First-principles data

## La2FeO4 in I4/mmm, (101) surface
DFT-r2SCAN results
surface energy: 1.0 J/m²